Formula	Symmetry	Case	Functional	Remark	Result	lab value
YFe(BO3)2	No. 155	double counting: following, kelvin: 600	PBEsol+DMFT at 600 K	-	minimum of the magnetic-ion character at the VBM and at the CBM (DMFT, 0 if gapless or if the gap is set by a wide band) 44 %	-
ordered K0.875Li0.125Si	No. 205	-	HSE	-	calculated energy gap 2.30 eV	-
ordered Zn0.5Hg0.5S	No. 115	-	GGA-PBE	-	lowest zone-center optical phonon frequency (negative if imaginary) 29.03 1/cm	-
RhCuAl2	P4/mmm	-	GGA-PBEsol	-	lowest zone-center optical phonon frequency (negative if imaginary) 133.2 1/cm; ab-plane electron-phonon resistivity at 300 K 11.31 micro-ohm cm; c-axis resistivity due to electron-phonon scattering at 300 K 8.777 micro-ohm cm; average distance an electron travels between collisions at 300 K 16.48 nm	-
CuZn2GaS4	I-42m	Al substituting for Ga, 1 in 4	GGA-PBEsol	-	substitution energy E_sub -0.90 eV	-
LaRhO3	No. 62	-	r2SCANh	-	net magnetization 0.00 μB/atom	-
cubic Na2S	-	-	DFT-LDA	-	calculated minimum direct band gap 2.310 eV	-
TlYSe2	No. 194	-	r2SCAN+rVV10	-	mean atomic volume 28.9 A^3/atom	-
cubic CaF2	-	-	optB88-vdW	-	electron effective mass 0.55 m_e	-
B1 MgO	-	at 6 GPa	PBE+D3(BJ)	-	calculated energy gap 5.14 eV	MgO (Fm-3m) at ambient pressure: band gap = 7.7 eV (direct, optical)
Suzuki-type Li6MgBr8	-	-	a fit to the RPA's screening (on r2SCAN's bands)	-	inverse screening length 1.20 Å⁻¹	-
Ba2AsCl	No. 166	cell parameters taken from Ba2PCl	r²SCAN	doubtful	reciprocal of the direction-averaged inverse hole effective mass 1.380 m_e	-
In2GaP2As	No. 119	-	PET-MAD-S 1.6 (machine-learned potential)	-	average κ_L at 300 K 21.82 W/(m K); 300 K lattice thermal conductivity (LTC) transverse to the c axis 24.80 W/(m K); Tr(κ_L)/3 at 300 K with zero isotopic mass variance 22.01 W/(m K)	-
Na4In2H	No. 65	-	r2SCAN+rVV10	-	total solar absorptance of a smooth, flat surface 52 %; Q_LSP (−ε′/ε″) at 633 nm 0.00; reflectance at 633 nm 35 %; daylight transmittance at a film thickness of 10 nm 40 %; difference in %R between polarizations (λ = 633 nm) 40 points; intermediate-to-maximum principal plasma frequency ratio 0.96	-
KZrS2	No. 166	-	r²SCAN	-	ΔE_f -1.76 eV atom⁻¹	-
K3AgBr4	No. 221	-	GGA-PBEsol	-	bulk modulus K 21 GPa	-
defect chalcopyrite HgGa2S4	-	-	DD-r2SCANH with spin-orbit coupling	-	excess of the smallest direct bandgap over the fundamental bandgap at the DD-r2SCANH level 0.00 eV	-
Ni3Sb	No. 194	-	GGA-PBEsol	-	smallest principal value of the phonon-limited resistivity tensor at 300 K 10.36 micro-ohm cm; ratio of the resistivity along the least conductive direction to that along the most conductive 2.48; phonon-limited electrical resistivity at 77 K from the Ziman formula 2.69 micro-ohm cm; temperature coefficient of resistivity (TCR) due to electron-phonon scattering at 300 K 0.36 % per K; Drude transport lifetime τ_tr at T = 300 K 14.9 fs; plasma frequency (PBEsol) 4.37 eV	-
β-tin Ge	-	-	r2SCANh	-	density ρ 6.53 g cm⁻³	Ge (cubic, Fd-3m): density = 5.323 g/cm³ (298 K)
Bi12SnO20	No. 197	-	r²SCAN	-	ΔE_f -1.33 eV atom⁻¹	-
Cs2PdSb2	No. 63	-	r²SCAN	-	mean atomic volume 40.0 A^3/atom	-
EuIrAl3	No. 107	-	r²SCAN	-	largest local moment 6.74 μ_B; μ_0M_s 0.00 T; magnitude of the spin polarisation of the Fermi-level density of states 0.0 %; min(E_non-FM) − E_FM -20 meV per magnetic atom	-
AuBe5-type ZrNi5	F-43m	-	PBEsol+DMFT at 600 K with a fixed double counting	-	minimum of the magnetic-ion character at the VBM and at the CBM (DMFT, 0 if gapless or if the gap is set by a wide band) 0.0 %	-
NaSr2Ni3	P63/mmc	-	r²SCAN	-	ΔE_f -0.03 eV atom⁻¹	-